ZnMn2C (space group R-3m, No. 166) by r²SCAN → bulk elastic modulus 132 GPa